DFT results

Compound & Symmetry & Theory & Result \\
\hline
monoclinic Nb$_{2}$S$_{5}$ & C2/m, No. 12 & GGA-PBE & conventional cell volume (14 atoms) 433.6 Å³ \\
monoclinic Cu$_{2}$MoTe$_{5}$ & P2, No. 3 & r²SCAN+rVV10 & conventional cell volume (64 atoms) 1759 Å³ \\
orthorhombic MgB$_{2}$C$_{2}$ & Pnnm, No. 58 & GGA-PBEsol & conventional cell volume 91.57 Å³; number of formula units Z 2; volume per atom 9.157 Å³ \\
PrCuS2 & P21/c & r²SCAN & conventional cell volume (Z = 4) 325.0 Å³ \\
tetragonal V$_{4}$CrSi$_{3}$ & I4/mcm, No. 140 & r²SCAN & conventional cell volume (32 atoms) 402.0 Å³ \\
Rb4Ga2S5 & P-1 & r²SCAN+rVV10 & conventional cell volume 630.3 Å³; number of atoms in the cell 22 \\
orthorhombic Rb$_{2}$CrO$_{4}$ & Pnma, No. 62 & r²SCAN+U & conventional cell volume 518.6 Å³; number of formula units Z 4 \\
LuSc3Mn4Si4 & Pm & r²SCAN & conventional cell volume (Z = 1) 202.4 Å³; volume per atom 16.87 Å³ \\